First-principles data

crystal	symmetry	system	functional	remark	result	lab value
CoSi/Si(110) Schottky contact, with Al segregated at the interface	-	-	r2SCAN with HSE06 band edges	this method failed its lab check	electron barrier 0.62 eV; hole barrier 0.50 eV	-
Pd3PtAg2S6	No. 164	at 8 GPa	B1WC	-	calculated smallest direct gap 1.031 eV	-
Nb5Si3/Si(001) Schottky contact	-	-	r2SCAN with HSE06 band edges	this method failed its lab check	electron barrier 0.42 eV; hole barrier 0.70 eV	-
CdSb	No. 61	-	HSE06, corrected for spin-orbit coupling	-	calculated band gap 0.5 eV	band gap 0.48 eV (orthorhombic)
ordered LaRhSi0.5Ge0.5N	No. 74	at 5 GPa	PBEsol+DMFT	-	largest lasting moment of a d shell in the paramagnet 0.049 μB; largest instantaneous moment of a d shell 1.164 μB; mass enhancement of the quasiparticles 1.027	-
GaCl3(10-14) surface	No. 167	-	DFT-r2SCAN	-	surface energy 0.1 J/m2	-
BaPd2As2	P4/mmm	-	rev-vdW-DF2	-	density of states within about 0.2 eV of the Fermi level 0.557 states/eV per atom	-
Nb7Mn	No. 139	-	HSEsol	-	lowest optical phonon at the zone centre (negative if imaginary) 117.5 cm⁻¹	-
ordered BeCd0.5Zn1.5Te3	No. 156	+4.5% shear strain between [1-100] and [11-20]	PET-OMat-S (machine-learned potential)	-	energy relative to the unstrained cell 4.099 meV/atom; shear stress 1.053 GPa	-
ZnO	No. 160	-	r2SCAN + spin-orbit coupling	The undoped crystal's own electrons and holes change the coefficient by 10 μV/K or more up to 10¹⁸ per cm³ at 900 K, and the second set's often at heavier doping and lower temperature too. Those values hang on the gap, and on giving electrons and holes the same relaxation time. r2SCAN usually makes a gap too narrow. HSE06 gives these bands a gap of 2.47 eV	undoped Seebeck coefficient (a, 900 K) -513 μV/K; undoped Seebeck coefficient (c, 900 K) -554 μV/K	-
C6H8BaN6O8	No. 2	-	r2SCAN+rVV10	-	shear modulus 10.8 GPa; Young's modulus 29.0 GPa; Poisson ratio 0.35; density 2.58 g/cm³; hydrostatic bulk modulus 24.0 GPa; universal anisotropy index 20	-
Ag2FeInO4	No. 164	at 600 K	r2SCAN+U	-	median free path (heat carriers) 23 nm; median speed (heat carriers) 3.1 km/s; median lifetime (heat carriers) 6.8 ps	-
Ba2CdB6O12(01-15) surface	No. 148	O-terminated, with O and O beneath, from the bulk band edges	DFT-r2SCAN	-	surface electron affinity 1.5 eV	-
ordered Ga0.5Al1.5O3	No. 2	N atom occupying an O lattice site, site 2i at 0.26 0.51 0.0, in the growth that favours it most	r2SCAN with HSE06 band edges	-	formation energy with Fermi level at valence band top (charge +1) 1.26 eV; formation energy with Fermi level at valence band top (charge 0) 2.46 eV; formation energy with Fermi level at valence band top (charge -1) 5.77 eV	-
Ba2Bi2O2Se3	No. 12	at 600 K	r2SCAN+rVV10	-	median free path (heat carriers) 5.9 nm; median speed (heat carriers) 1.6 km/s; median lifetime (heat carriers) 3.8 ps	-
Pnma YF3(010) on Fd-3m La2Hf2O7(110)	-	-	r2SCAN+rVV10	-	work of separation 0.73 J/m²; shortest distance across 2.18 Å; interface dipole 0.84 eV	-
RhVO4	I41md	-	r2SCAN+U	-	calculated Kane energy of the transition across the least direct gap 0.00 eV; calculated height of the onset of absorption above the band gap 0.46 eV; birefringence at 589 nm 0.914; refractive index at 589 nm 2.81	-
Mg4MnSe5	No. 12	-	DFT-r2SCAN	-	electron mass (along b) 0.30 m_e; electron mass (at 7° from a) 0.33 m_e; electron mass (at 7° from the normal to the ab plane) 0.36 m_e	-
CaYFe2O6	Pmn21	-	r2SCAN+U	-	mean Bader charge (Ca) 1.60 e; mean Bader charge (Y) 2.25 e; mean Bader charge (Fe) 1.92 e; mean Bader charge (O) -1.28 e	-
Na2In2IrO6	No. 12	-	DFT-r2SCAN	-	volume 13 Å³/atom	-
CaMgGa2	No. 62	-	DFT-r2SCAN	-	reflectance (450 nm) 54 %; reflectance (550 nm) 50 %; reflectance (633 nm) 52 %; reflectance (650 nm) 52 %	-
Im-3m Nb(110) on Pnma YScO3(100), fit 2	-	-	r2SCAN+rVV10	-	shortest distance across 2.04 Å; interface dipole 2.13 eV	-
La2AuZn3	Fmmm	-	DFT-r2SCAN	-	formation energy -0.5 eV/atom	-
Ca2Zn7In	No. 21	Li atom occupying a Zn lattice site (site 3 of 5), 1 in 21	DFT-r2SCAN	-	substitution energy -0.1 eV	-
a-Tb0.9B0.1O1.5–4H-SiC interface	-	-	r2SCAN with hybrid band edges	a learned potential made the glass; this method failed a lab check: barrier for electrons; 4f levels left out	electron barrier -0.098 eV	-
Sr2Ti2Sb2OF2	No. 139	Sb 3d core level, reference: antimony, in space group 166	DFT-r2SCAN	-	binding energy from the Fermi level 527.23 eV; binding energy shift -0.97 eV; initial state part of the shift -1.25 eV; screening part of the shift 0.28 eV	-
scheelite-type SrMoO4	I41/a	+0.75% biaxial strain in the (001) plane	HSE06+BSE	-	binding energy of the lowest direct exciton 1.763 eV; energy of the lowest bright exciton 3.832 eV; refractive index at 589 nm with excitons 2.018	unstrained SrMoO4 (I41/a): refractive index 1.91 (at 589 nm)
LaY4Ag5	No. 123	-	DFT-r2SCAN	-	plasma frequency 4.51 eV; rms Fermi velocity 5.53 ×10⁵ m/s; resistivity times mean free path 13.8 ×10⁻¹⁶ Ω m²; lowest plasma frequency 3.68 eV; highest plasma frequency 4.88 eV; resistivity times mean free path along best axis 11.8 ×10⁻¹⁶ Ω m²	-
Ti2Co2Ag	No. 127	-	DFT-r2SCAN	-	nearest neighbours (Ti–Co) 2.49 Å; nearest neighbours (Co–Ag) 2.71 Å	-
Mn2FeGeN	No. 123	-	DFT-r2SCAN	-	field gradient Vzz (Mn) -7.27 ×10²¹ V/m²; field gradient's asymmetry (Mn) 0.45; quadrupole coupling size (Mn) 58.0 MHz; highest NQR line (Mn) 16.8 MHz; field gradient Vzz (Fe) 5.86 ×10²¹ V/m²; field gradient's asymmetry (Fe) 0.50	-
Hf2Co2Si	Cmmm	-	DFT-r2SCAN	-	nearest neighbours (Co–Si) 2.26 Å; nearest neighbours (Hf–Co) 2.60 Å	-
LaMg5Ni2	No. 71	-	DFT-r2SCAN	-	interband ε2 (0.5 eV) 102; interband ε2 (0.75 eV) 59; interband ε2 (1 eV) 31; interband ε2 (1.25 eV) 23; interband ε2 (1.5 eV) 19; interband ε2 (2 eV) 17	-